Computed values

Task: estimate the PBEsol+DMFT result for TiAl3 (P4/mmm).
Answer: γ$_{el}$ 8.500 mJ/(mol K²)

Task: estimate the r2SCAN meta-GGA result for Sr$_{3}$Pt$_{2}$Au (Cmmm).
Answer: distance to the convex hull 73 meV/atom, energy of cohesion 4.17 eV/atom, DOS at the Fermi level 0.34 per eV per atom, γ$_{band}$ 4.80 mJ/(mol K²), ρ$_{calc}$ 9.23 g/cc and formation energy with SOC -0.753 eV/atom

Q: What does r2SCAN meta-GGA give for GaAl4As2Sb3 (I-4m2)?
A: The lowest zone-center optical phonon frequency (negative if imaginary) is 56.65 cm-1, the average linear CTE at 300 K is 4.429 10⁻⁶/K, the thermodynamic Grüneisen parameter γ$_{th}$ at 300 K is 0.582, the C$_{p}$ at 300 K is 227.2 J/(mol K) and the third-law entropy at 298.15 K is 320.3 J/(mol K).

Q: What does r²SCAN+rVV10 give for K$_{2}$TlBr$_{3}$ (Immm)?
A: The vibrational entropy at 50 K is 72.6 J/(mol K), the vibrational entropy at 100 K is 153.0 J/(mol K), the vibrational entropy at 200 K is 249.6 J/(mol K), the vibrational entropy at 298 K is 307.8 J/(mol K), the vibrational entropy at 600 K is 411.6 J/(mol K) and the vibrational entropy at 1000 K is 487.8 J/(mol K).

Task: estimate the r²SCAN+rVV10, harmonic, at constant volume result for CuGa$_{3}$As$_{2}$Te$_{2}$ (P$\bar{4}$m2).
Answer: constant-volume heat capacity at 298 K (r2SCAN, harmonic approximation) 188.8 J/(mol K)

Task: estimate the r2SCAN meta-GGA result for PdSn$_{3}$ in which gold replaces 2 of 8 palladium atoms.
Answer: ΔV/V on formation from the elements -4.56 %, enthalpy of formation -0.2397 eV/atom and signed distance to the convex hull of competing phases (negative if stable) 0.0283 eV/atom

Task: estimate the r²SCAN+U result for CsMn$_{2}$V$_{2}$O$_{7}$Cl (Pma2).
Answer: isochoric molar heat capacity at 50 K 73 J/(mol K), isochoric molar heat capacity at 100 K 142 J/(mol K), isochoric molar heat capacity at 200 K 216 J/(mol K), isochoric molar heat capacity at 298 K 254 J/(mol K), isochoric molar heat capacity at 600 K 299 J/(mol K) and isochoric molar heat capacity at 1000 K 315 J/(mol K)

Q: What does r2SCAN meta-GGA give for Ba$_{3}$Sn$_{2}$ (P4$_{3}$2$_{1}$2)?
A: The isochoric molar heat capacity at 50 K is 84.5 J/(mol K), the isochoric molar heat capacity at 100 K is 112.0 J/(mol K), the isochoric molar heat capacity at 200 K is 121.0 J/(mol K), the isochoric molar heat capacity at 298 K is 123.0 J/(mol K), the isochoric molar heat capacity at 600 K is 124.5 J/(mol K) and the isochoric molar heat capacity at 1000 K is 124.5 J/(mol K).